Task: estimate the r²SCAN+rVV10 result for intermetallic Pd5Pt (space group Cmmm).
Answer: conventional cell volume (Z = 2) 177.0 Å³

Task: estimate the r²SCAN result for SiGe3O8 (space group C2).
Answer: conventional cell volume 348.7 Å³, number of formula units Z 2 and volume per atom 14.53 Å³

Task: estimate the r²SCAN result for HgCdSi2As4 (space group I-4).
Answer: unit-cell volume (16 atoms) 383.8 Å³ and volume per atom 23.99 Å³

Task: estimate the GGA-PBEsol result for the cesium thallium chloride Cs2TlCl3 (space group Immm).
Answer: unit cell volume 450.0 Å³ and number of formula units Z 2

Q: What does GGA-PBEsol give for the potassium bismuth hafnium oxide KBiHf2O6 (space group Pmm2)?
A: The unit cell volume (Z = 1) is 140.8 Å³.

Task: estimate the r²SCAN result for the titanium nitride Ti4N (space group C2/m).
Answer: unit cell volume (10 atoms) 144.9 Å³ and volume per atom 14.49 Å³

Task: estimate the vdW-DF-cx result for Co4Ti3Mn (space group Im-3m).
Answer: unit-cell volume (16 atoms) 196.5 Å³ and volume per atom 12.28 Å³

Q: What does r²SCAN give for CsCl-type LuCd?
A: The unit cell volume (2 atoms) is 48.39 Å³.

Q: What does r²SCAN give for SnSi4Ge5 (space group I-4m2)?
A: The volume of the conventional unit cell is 454.4 Å³ and the number of formula units Z is 2.

Task: estimate the PET-MAD-S 1.6 (machine-learned potential) result for Zn4N2BrI (space group R-3m).
Answer: unit cell volume (hexagonal axes) 372.4 Å³ and number of formula units Z 3

Q: What does GGA-PBE give for the ruthenium cobalt platinum silicide RuCoPtSi6 (space group I4mm)?
A: The conventional cell volume (Z = 2) is 268.3 Å³.

Q: What does r²SCAN give for intermetallic CsK3Cd2Pb2 (space group Pm)?
A: The unit cell volume is 330.4 Å³, the number of formula units Z is 1 and the volume per atom is 41.30 Å³.

Task: estimate the r²SCAN+D3(BJ) result for AgSbO2 (space group R-3m).
Answer: unit cell volume (hexagonal axes) 182.0 Å³ and number of formula units Z 3

Q: What does GGA-PBEsol give for the indium aluminum arsenide InAlAs2 (space group P3m1)?
A: The unit cell volume (12 atoms) is 305.0 Å³.

Task: estimate the HSE result for intermetallic TaRuCoAl (space group Pmmm).
Answer: unit cell volume 56.21 Å³ and number of formula units Z 1

Task: estimate the GGA-PBEsol result for pyrochlore Lu2Ti2O7.
Answer: unit cell volume (Z = 8) 993.1 Å³

Task: estimate the GGA-PBE result for the gallium aluminum antimonide Ga4AlSb5 (space group Imm2).
Answer: cell volume V 599.0 Å³ and number of formula units Z 2

Q: What does r²SCAN+rVV10 give for Bi2AsTe (space group R-3m)?
A: The volume of the unit cell (hexagonal axes) is 355.7 Å³, the number of atoms in the cell is 12 and the volume per atom is 29.64 Å³.

Q: What does r²SCAN+SOC give for intermetallic Ti5Mo4 (space group P-3m1)?
A: The cell volume (Z = 1) is 144.7 Å³.

Task: estimate the rigid-ion Morse (force field) result for SrSnO3 (space group R-3c).
Answer: unit cell volume (hexagonal axes, 30 atoms) 401.6 Å³

Task: estimate the r²SCAN result for the strontium molybdenum oxide SrMo2O7 (space group P1).
Answer: conventional cell volume 1162 Å³, number of formula units Z 8 and volume per atom 14.53 Å³

Task: estimate the r²SCAN+rVV10 result for intermetallic Li2MgBi (space group Fm-3m).
Answer: conventional cell volume (Z = 4) 329.4 Å³

Task: estimate the r²SCAN result for the magnesium mercury sulfide MgHg2S3 (space group Imm2).
Answer: conventional cell volume 297.8 Å³ and number of formula units Z 2

Task: estimate the DFT-LDA result for Mg4Cd2Te5Se (space group P1).
Answer: volume of the conventional unit cell 376.3 Å³ and number of atoms in the cell 12

Q: What does HSE give for Be2CdSSe2 (space group Cmc2_1)?
A: The volume of the unit cell (24 atoms) is 462.5 Å³ and the volume per atom is 19.27 Å³.

Task: estimate the r²SCAN+D3(BJ) result for HfTeHBr (space group R3m).
Answer: unit cell volume (hexagonal axes) 248.0 Å³, number of formula units Z 3 and volume per atom 20.66 Å³

Q: What does GGA-PBEsol give for the iron antimonide Fe2Sb (space group P4/nmm)?
A: The unit cell volume is 90.14 Å³ and the number of atoms in the cell is 6.

Q: What does MACE-MPA-0 (machine-learned potential) give for intermetallic CuRu4Ni3 (space group P2/m)?
A: The unit cell volume (Z = 1) is 101.9 Å³.

Q: What does HSEsol give for Rb2SbCl6 (space group I41/amd)?
A: The unit-cell volume (72 atoms) is 2140 Å³.

Q: What does SevenNet-l3i5+D3(BJ) (machine-learned potential) give for TaAsO5 (space group P4/n)?
A: The unit cell volume (Z = 2) is 176.5 Å³.

Task: estimate the r²SCAN result for the strontium zirconium selenide SrZrSe3 (space group Pnma).
Answer: unit cell volume 524.8 Å³ and number of formula units Z 4

Task: estimate the GGA-PBEsol result for the strontium oxide SrO (space group Pm-3m).
Answer: unit cell volume 29.39 Å³ and number of formula units Z 1